Na$_6$BaHg$_2$ (P4/mmm) was studied in r²SCAN, where its absorption cross section per unit volume of a small sphere in water from 400 to 700 nm equals 102 μm²/μm³ and its absorption cross section per unit volume of a small sphere in water from 700 to 1350 nm equals 2.8 μm²/μm³.

HfNbGe (I4/mmm) was studied in r²SCAN, where its absorption cross section per unit volume of a small sphere in water from 400 to 700 nm equals 13 μm²/μm³ and its absorption cross section per unit volume of a small sphere in water from 700 to 1350 nm equals 4.9 μm²/μm³.

BaCa$_5$Zn$_4$ (P4/mmm) was studied in r²SCAN, where its absorption cross section per unit volume of a small sphere in water from 400 to 700 nm equals 39 μm²/μm³ and its absorption cross section per unit volume of a small sphere in water from 700 to 1350 nm equals 6.6 μm²/μm³.

Ti$_2$Ru$_3$Ga (P4/mmm) was studied in r²SCAN, where its absorption cross section per unit volume of a small sphere in water from 400 to 700 nm equals 6.4 μm²/μm³ and its absorption cross section per unit volume of a small sphere in water from 700 to 1350 nm equals 3.5 μm²/μm³.

La$_4$PdIn$_3$ (P4/mmm) was studied in r²SCAN, where its absorption cross section per unit volume of a small sphere in water from 400 to 700 nm equals 19 μm²/μm³ and its absorption cross section per unit volume of a small sphere in water from 700 to 1350 nm equals 5.4 μm²/μm³.

Within r²SCAN, Zr2IrGe2 (P4/mbm) is found to have an absorption cross section per unit volume of a small sphere in water from 400 to 700 nm of 10 μm²/μm³ and an absorption cross section per unit volume of a small sphere in water from 700 to 1350 nm of 3.4 μm²/μm³.

Within r²SCAN, SrNiSn$_3$ (Cmmm) is found to have an absorption cross section per unit volume of a small sphere in water from 400 to 700 nm of 16 μm²/μm³ and an absorption cross section per unit volume of a small sphere in water from 700 to 1350 nm of 6.9 μm²/μm³.

Within r²SCAN, FeNiRh2 (I-4m2) is found to have an absorption cross section per unit volume of a small sphere in water from 400 to 700 nm of 9.3 μm²/μm³ and an absorption cross section per unit volume of a small sphere in water from 700 to 1350 nm of 2.6 μm²/μm³.

Within r²SCAN, ScNbPd$_{14}$ (P4/mmm) is found to have an absorption cross section per unit volume of a small sphere in water from 400 to 700 nm of 12 μm²/μm³ and an absorption cross section per unit volume of a small sphere in water from 700 to 1350 nm of 3.9 μm²/μm³.

Ca12Cu6Ga (Im-3) was studied in r²SCAN, where its absorption cross section per unit volume of a small sphere in water from 400 to 700 nm equals 37 μm²/μm³ and its absorption cross section per unit volume of a small sphere in water from 700 to 1350 nm equals 7.2 μm²/μm³.

Within r2SCAN+rVV10, In2SnBi3 (P21/m) is found to have an absorption cross section per unit volume of a small sphere in water from 400 to 700 nm of 5.9 μm²/μm³ and an absorption cross section per unit volume of a small sphere in water from 700 to 1350 nm of 1.5 μm²/μm³.

Within r²SCAN, Pd$_5$AuH$_4$ (C2/m) is found to have an absorption cross section per unit volume of a small sphere in water from 400 to 700 nm of 23 μm²/μm³ and an absorption cross section per unit volume of a small sphere in water from 700 to 1350 nm of 5.2 μm²/μm³.

Within r²SCAN, Y$_5$Pd$_2$Bi (I4/mcm) is found to have an absorption cross section per unit volume of a small sphere in water from 400 to 700 nm of 21 μm²/μm³ and an absorption cross section per unit volume of a small sphere in water from 700 to 1350 nm of 6.5 μm²/μm³.

Within r²SCAN, Pd$_6$AgAu (P4/mmm) is found to have an absorption cross section per unit volume of a small sphere in water from 400 to 700 nm of 19 μm²/μm³ and an absorption cross section per unit volume of a small sphere in water from 700 to 1350 nm of 4.0 μm²/μm³.

LaIn (Cmcm) was studied in r²SCAN, where its absorption cross section per unit volume of a small sphere in water from 400 to 700 nm equals 22 μm²/μm³ and its absorption cross section per unit volume of a small sphere in water from 700 to 1350 nm equals 5.7 μm²/μm³.

Within r2SCAN+rVV10, BaZnAs2 (Cmcm) is found to have an absorption cross section per unit volume of a small sphere in water from 400 to 700 nm of 12 μm²/μm³ and an absorption cross section per unit volume of a small sphere in water from 700 to 1350 nm of 11 μm²/μm³.